DFT results

Within DFT-r2SCAN, a dilute Sn solute in LaRu<sub>2</sub>As<sub>2</sub> (I4/mmm, no. 139) (remark: it replaces As; with a chemical potential of -0.68 eV for the replaced atom) is found to have a heat of solution from its element of 0.41 eV. Within r²SCAN+rVV10, RbAuInCl<sub>6</sub> (C2, no. 5) is found to have a sizes of spin moments (with spin-orbit coupling, Au) of 0.45 μB. Within DFT-r2SCAN, Ru(TeO<sub>3</sub>)<sub>2</sub> (P2<sub>1</sub>/c, no. 14) (calculated at 600 K) is found to have a frequency below which heat is carried in 100 nm grains (50%) of 47 cm-1 and a frequency below which heat is carried in 100 nm grains (90%) of 187 cm-1. Y4Mo2Si3C3 (C2/c) was studied in DFT-r2SCAN, where its plasma frequency equals 2.06 eV, its rms Fermi velocity equals 2.67 ×10⁵ m/s, its resistivity times mean free path equals 34.4 ×10⁻¹⁶ Ω m², its lowest plasma frequency equals 1.77 eV, its highest plasma frequency equals 2.22 eV and its resistivity times mean free path along best axis equals 30.6 ×10⁻¹⁶ Ω m².